Calculated properties

## MgZr5Ru4 (P4/mmm)
DFT (r2SCAN) results
optical reflectivity R at 450 nm: 47 %
optical reflectivity R at 550 nm: 52 %
optical reflectivity R at 633 nm: 56 %
optical reflectivity R at 650 nm: 57 %

## Ta2MnB2 (Immm)
DFT (r2SCAN) results
optical reflectivity R at 450 nm: 45 %
optical reflectivity R at 550 nm: 52 %
optical reflectivity R at 633 nm: 55 %
optical reflectivity R at 650 nm: 56 %